First-principles data

Calculations on Ba1 Bi1 Cl1 O6 Se2 (space group Cmc2_1) with r2SCAN meta-GGA yield a largest Pockels coefficient of 7.94 pm/V, a largest n3r of 62.3 pm/V and a largest n3r over the permittivity along the field of 4.69 pm/V.
With r2SCAN meta-GGA, we obtain for Al2 S1 Si1 (space group I-42d) a largest Pockels coefficient of 1.82 pm/V, a largest n3r of 46.0 pm/V and a largest n3r over the permittivity along the field of 3.84 pm/V.
With r2SCAN and r2SCAN+rVV10, we obtain for 3R-zirconium dichloride a largest Pockels coefficient of 5.34 pm/V, a largest n3r of 206 pm/V and a largest n3r over the permittivity along the field of 18.7 pm/V.
With r2SCAN and r2SCAN+rVV10, we obtain for As1 In3 Se2 Te1 (space group Cm) a largest Pockels coefficient of 8.80 pm/V, a largest n3r of 218 pm/V and a largest n3r over the permittivity along the field of 15.2 pm/V.
Calculations on Cl3 O7 Pr3 Si2 (space group P2_1) with r2SCAN meta-GGA yield a largest Pockels coefficient of 1.56 pm/V, a largest n3r of 10.4 pm/V and a largest n3r over the permittivity along the field of 0.89 pm/V.
Calculations on Cu2 Mg1 Si1 Te4 (space group I-42m) with r2SCAN and r2SCAN+rVV10 yield a largest Pockels coefficient of 5.81 pm/V, a largest n3r of 163 pm/V and a largest n3r over the permittivity along the field of 15.3 pm/V.
Calculations on Ca5 N5 Nb1 (space group Cm) with r2SCAN meta-GGA yield a largest Pockels coefficient of 7.35 pm/V, a largest n3r of 113 pm/V and a largest n3r over the permittivity along the field of 7.52 pm/V.
With r2SCAN meta-GGA, we obtain for As3 Be2 Ge2 P1 (space group C2) a largest Pockels coefficient of 1.60 pm/V, a largest n3r of 57.3 pm/V and a largest n3r over the permittivity along the field of 4.81 pm/V.